Simulation summary

r2SCAN meta-GGA gives Sc10PdAg3 (space group P63/mmc) a mean Bader charge (Pd) of -3.04 e and a mean Bader charge (Ag) of -2.29 e.

r2SCAN + SOC gives C6H6KLiO7 (space group P-1) a valence spin splitting of 0.00 meV, a valence spin splitting coefficient α of 0.00 eV Å, a conduction spin splitting of 0.00 meV and a conduction spin splitting coefficient α of 0.00 eV Å.